DFT results

La3HfBi5 [#193] by r²SCAN+rVV10 -> formation energy -0.99 eV/atom